Task: estimate the AM05+U result for SrHfAs2O8 (P-3m1).
Answer: electron effective mass m* 0.51 m₀

Task: estimate the r2SCAN+U result for Ba4CaMn2MoO12 (R3m).
Answer: electron effective mass m* 8.30 m₀

Task: estimate the DFT (LDA) result for KTlGe2H6 (Pm) (remark: doubtful).
Answer: electron effective mass m* 0.32 m₀

Q: What does r2SCAN+rVV10 give for VSeI (I-4m2)?
A: The electron effective mass m* is 23.00 m₀.

Q: What does DFT-r2SCAN give for delafossite ScCuO2 (R-3m) (ε_biax = +1.5% in the (0001) plane)?
A: The electron effective mass m* is 0.72 m₀.

Task: estimate the r2SCAN+rVV10 result for Sn4SF6 (Cmc2_1).
Answer: electron effective mass m* 1.90 m₀

Q: What does DFT-HSE06 give for FrRbMnF5 (Pmmm) (remark: doubtful)?
A: The electron effective mass m* is 7.82 m₀.

Task: estimate the DFT-PBEsol result for Cd2Mg3S3Se2 (Imm2) (ε_biax = +1.6% in the (010) plane).
Answer: electron effective mass m* 0.18 m₀

Task: estimate the DFT-r2SCAN result for La2AgAlS5 (Cmc2_1).
Answer: electron effective mass m* 1.10 m₀

Q: What does BEEF-vdW give for Cd2Zn2S3Se (Cmm2)?
A: The electron effective mass m* is 0.13 m₀.

Task: estimate the DFT-r2SCAN result for Ba2GdCu5S6 (C2/m).
Answer: electron effective mass m* 0.81 m₀

Q: What does DFT-r2SCAN give for SbGaO2S (P4mm)?
A: The electron effective mass m* is 0.33 m₀.

Q: What does DFT-r2SCAN give for NaLi2YSb2 (P-3m1)?
A: The electron effective mass m* is 0.48 m₀.

Task: estimate the GLLB-SC result for Ga2BP3 (P3m1) (remark: doubtful).
Answer: electron effective mass m* 0.26 m₀

Q: What does PBEsol+D3 give for Mg4SeO3 (Pm-3m)?
A: The electron effective mass m* is 0.25 m₀.

Q: What does r2SCAN+rVV10 give for Sb2TeSe2 (R3m)?
A: The electron effective mass m* is 0.38 m₀.

Task: estimate the AM05 result for NaAlSnTeSe3 (P1).
Answer: electron effective mass m* 0.75 m₀

Q: What does DFT (LDA) give for C8H12O4 (P-1) (under 6 GPa)?
A: The electron effective mass m* is 2.88 m₀.

Q: What does r2SCAN+rVV10 give for C21H15BrN2S (P-1)?
A: The electron effective mass m* is 9.00 m₀.

Q: What does DFT (LDA) give for C7H5IO2 (P2_1)?
A: The electron effective mass m* is 4.29 m₀.

Q: What does r2SCAN+rVV10 give for Ba2CeInS5 (Cmc21)?
A: The electron effective mass m* is 0.38 m₀.

Q: What does r2SCAN+rVV10 give for C17H12FN3OS2 (P-1)?
A: The electron effective mass m* is 12.00 m₀.

Q: What does SCAN+rVV10 give for Lu2Sc2S4BrCl3 (Fmm2)?
A: The electron effective mass m* is 1.58 m₀.

Q: What does DFT-r2SCAN give for La2Mo2O9 (LAMOX) (P1)?
A: The electron effective mass m* is 5.70 m₀.

Q: What does r2SCAN+D3(BJ) give for Cs2TaOCl5 (I4mm)?
A: The electron effective mass m* is 1.64 m₀.

Task: estimate the HISS+SOC result for Mg2Hg2SSe3 (P3m1).
Answer: electron effective mass m* 0.13 m₀

Task: estimate the HSE06+D3 result for SeOH2 (Pca2_1).
Answer: electron effective mass m* 0.53 m₀

Task: estimate the HSEsol result for C18H4Br4N4S4 (P-1) (at 2 GPa) (remark: doubtful).
Answer: electron effective mass m* 0.99 m₀

Task: estimate the DFT-r2SCAN result for CrTiVS4 (Cm).
Answer: electron effective mass m* 2.30 m₀

Task: estimate the r2SCAN+D4 result for RbBeSb (P6_3/mmc).
Answer: electron effective mass m* 0.38 m₀

Task: estimate the DFT-PBEsol result for CaBe5As4 (P-3m1) (remark: doubtful: the gap is so narrow that the bands may be inverted).
Answer: electron effective mass m* 0.42 m₀

Task: estimate the DFT-r2SCAN result for CaMgSc4O8 (R3m).
Answer: electron effective mass m* 1.00 m₀